Calculated properties

OTl (#166) by r2SCAN meta-GGA => bulk modulus B0 92 GPa
LuBiO4 (P2/c) by r2SCAN meta-GGA => bulk modulus B0 148 GPa
YPdCu4 (F-43m) by r2SCAN meta-GGA => bulk modulus B0 132 GPa
GeNi2Ti (#194) by MACE-MPA-0 (machine-learned potential) => bulk modulus B0 172 GPa